First-principles data

Zr₂C (R3̄m) was studied in r2SCAN meta-GGA, where its unit cell volume (hexagonal axes) equals 156.1 Å³ and its number of formula units Z equals 3.

Within r2SCAN meta-GGA, Pd₂SeI₂ (I4₁/amd) is found to have a unit cell volume of 695.0 Å³ and a number of formula units Z of 4.